First-principles data

With r²SCAN+U, we obtain for BaTa2V2O11 (R-3m) a formation energy per atom of -2.96 eV atom⁻¹. Calculations on In5AuSe4S4 (Cmm2, orthorhombic) with r²SCAN+rVV10 yield a maximum acousto-optic figure of merit M2 for longitudinal waves of 79.14 10⁻¹⁵ s³/kg, a maximum Brillouin figure of merit n⁷p²/(ρv) of 1753 10⁻⁹ m² s/kg, a pressure coefficient of the mean refractive index of 33.45 10⁻³ per GPa and a largest stress-optical coefficient of 27.11 per TPa. With r2SCAN, we obtain for Co4BP3 (Pm) a second-order elastic constant C11 of 485 GPa, a second-order elastic constant C12 of 111 GPa, a second-order elastic constant C13 of 120 GPa, a second-order elastic constant C22 of 361 GPa, a second-order elastic constant C23 of 156 GPa and a second-order elastic constant C33 of 422 GPa. With r2SCAN, we obtain for GaLiS2 (I-42d, tetragonal) (remark: without LO-TO splitting) a top zone-centre optical mode of 380 cm⁻¹. Calculations on Al3Ga2N5 (Imm2, orthorhombic) with r2SCAN yield a mh* (harmonic average over directions) of 0.801 mₑ, a shear modulus (VRH average) of 123.7 GPa, an aggregate Young's modulus Y (VRH) of 309.2 GPa, an isotropic Poisson ratio (VRH) of 0.250 and a Vickers hardness (empirical model) of 18.68 GPa. With r²SCAN+rVV10 with HSE06 band edges, we obtain for InSb(110) (F-43m) deposited on CaCl2(110) (Pnnm) a valence band offset Ev(InSb) − Ev(CaCl2) of 3.95 eV and a conduction band offset Ec(InSb) − Ec(CaCl2) of -3.01 eV. Calculations on NdCs2P5O15 (Cc, monoclinic) with r2SCAN yield a formation energy per atom of -2.60 eV atom⁻¹. Calculations on C12H10N4O2 (C2/c, monoclinic) with HSE06 yield a computed Eg (direct) of 4.67 eV and a computed band-gap energy (incl. SOC) of 4.65 eV. With r²SCAN+rVV10, we obtain for a-SiO2–B2O3–P2O5 (68.4 mol% SiO2, 23.7 mol% B2O3, 7.9 mol% P2O5) (remark: a learned potential made the glass) a density ρ of 2.205 g/cm³, a Young modulus of 48.707 GPa, an average coordination number of the cations of 3.683, an average bond distance of 1.533 angstrom and a formation energy per atom (E_form) of -2.727 eV atom⁻¹. With PBEsol+DMFT, we obtain for A15 Mo3Al (Pm-3n) a largest long-lived d-shell local moment in the paramagnetic state of 0.048 μ_B, a maximum instantaneous local moment of a d shell of 1.756 μ_B and a quasiparticle mass renormalisation of 1.101. Calculations on InNb5C2 (015) (Immm, orthorhombic) with r2SCAN yield a γ_surf of 2.28 J/m^2. With r2SCAN, we obtain for Pd2BaO3 (I41/amd, tetragonal) a B/G of 3.60, a speed of longitudinal sound waves of 4.61 km/s, a shear wave velocity of 2.08 km/s, a vm of 2.34 km/s, a Debye temperature (ΘD) of 278 K and a κL,min of 0.78 W/(m K). With r²SCAN+U, we obtain for Mg3Fe2PdO10B2 (Pbam, orthorhombic) a bulk modulus B0 of 169 GPa. Calculations on C14 Be2V (11-22) with r2SCAN yield a γ_surf of 2.90 J/m^2. With r2SCAN, we obtain for Al7C3N3 (P63mc, hexagonal) (evaluated at temperature T = 600 K) a third- to second-order force ratio F3/F2 in percent at classical thermal displacements of 19, a percentage contribution of four-phonon processes to the scattering of heat-carrying phonons of 7 and a percentage contribution of tunneling to thermal conductivity of 5. With r²SCAN+U, we obtain for CaCr3B4O12 (R32, rhombohedral) a bulk modulus B0 of 182 GPa. With r2SCAN, we obtain for TbRhGe (Pnma) (remark: metallic, and in good metals electrons carry most of the heat) a B/G of 2.22, a speed of longitudinal sound waves of 4.54 km/s, a shear wave velocity of 2.41 km/s, a vm of 2.69 km/s, a Debye temperature (ΘD) of 302 K and a κL,min of 0.74 W/(m K). With r²SCAN+rVV10, we obtain for a BaZrO3(100) (Pm-3m)/GeTe(100) (Fm-3m) stack, coincidence cell 3 a separation work of 0.653 J/m^2, a minimum distance across the interface d_min of 1.81 angstrom and a dipole potential step across the interface of -1.99 eV. Calculations on TcPbI6 (C2/m, monoclinic) with HSE06 yield a computed Eg (direct) of 1.62 eV. Calculations on a Mg_In center in GaInCaF6 (P312, trigonal) (x_Mg = 25%) with mBEEF (remark: doubtful: the result may have an error that comes from the set-up or the analysis) yield a max. atomic spin moment ms of 0.173 μ_B. Calculations on Ni2PtCo (F222, orthorhombic) with r2SCAN yield a unit-cell edge length a of 5.141 angstrom, a cell length b of 5.142 angstrom, a c of 7.240 angstrom, a density ρ of 12.89 g/cm³, a ⟨dNN⟩ of 2.565 angstrom and an average distance from Co to its 12 nearest neighbors of 2.567 angstrom. With r²SCAN+rVV10, we obtain for a MgMoN2(0001) (P63/mmc)/MoSe2(0001) (P63/mmc) stack a separation work of 0.95 J/m^2, a minimum distance across the interface d_min of 2.71 angstrom and a dipole potential step across the interface of -1.13 eV. Calculations on ZnMnHfS4 (Imma) with r2SCAN yield a net spin moment of 0.00 μB per atom. With HSE06, we obtain for BaCl2O6 (Fdd2, orthorhombic) an optical dielectric constant of 2.45, a n of 1.57, a Δn of 0.056, a normal-incidence reflectivity from ε∞ of 0.049 and an electronic polarizability of 11.9 Å³ per formula unit. Calculations on Sn2Zn2Sr (I4/mmm, tetragonal) with r2SCAN yield a computed band-gap energy (incl. SOC) of 0.00 eV. Calculations on SnIn3 (111) (Pm-3m, cubic) (5.4 Å slab) with r2SCAN yield a computed E_gap of 0.00 eV. Measurements on bulk SnIn3 (I4/mmm) find a band gap of 0 eV (a metal, no gap). With r²SCAN+D3(BJ), we obtain for AtCl3 (Cmc21, orthorhombic) (strained +5.4% in shear between [100] and [001]) a frequency of the lowest Γ-point optical mode (negative values denote imaginary frequencies) of 27.69 cm⁻¹. With r²SCAN+rVV10, we obtain for C17H17ClN2O2 (Pc, monoclinic) an electron effective mass mn* (density of states) of 15 mₑ, an effective density of states at the conduction band edge at 300 K of 1.4e+21 cm⁻³, an energy distance from the lowest conduction band to the next of 0.00 eV, a mh of 37 mₑ, a DOS effective mass m*_DOS (holes) of 11 mₑ and an effective density of states in the valence band at 300 K of 9.6e+20 cm⁻³. With LDA, we obtain for SnVO2 (R-3m, rhombohedral) a volume of 13.1 Å^3/atom. With r²SCAN+rVV10 with HSE06 band edges, we obtain for a V_Sb center in GeSb4Se7 (P-3m1, trigonal) (Wyckoff 2d, x = 1/3, y = 2/3, z = 0.15, chemical potentials most favourable to this defect) a formation energy ΔEf with the Fermi level at the center of the bandgap of -0.54 eV. Calculations on ScMgAgSn (Pmmm) with r2SCAN yield an unscreened Drude plasma energy of 4.92 eV, a lowest bare plasma energy over all polarisations of 4.58 eV, an energy of the lowest plasmon mode of 12.88 eV, a solar absorptance at zero transmittance of 43 %, a visible transmittance T_vis at a film thickness of 10 nm of 26 % and a hyperbolic bandwidth of 0.00 eV. Calculations on WTi2C2Si (P-6m2, hexagonal) with PBEsol yield a bulk modulus B0 of 229 GPa.